Simulation summary

defect chalcopyrite CdIn2Te4; a photodiode's simulation (drift-diffusion, with HSE06's gap and AMSET on r²SCAN's bands); PD bandwidth 10.96 GHz; η × f_3dB 10.96 GHz; saturation photocurrent per unit area 911.3 A/cm²; QE at 670 nm 100 %